Ru2CuAl3 (P4/mmm)
functional: GGA-PBEsol
volume per atom: 13.1 A^3/atom

Na4CuO3 (Cc)
functional: r2SCAN+U
magnetic polarization J: 0.10 T